{"compound": "KCsH2I4", "space_group": "#97", "method": "LDA", "unit cell volume [Å³]": 552.4, "number of atoms in the cell": 16, "volume per atom [Å³]": 34.53}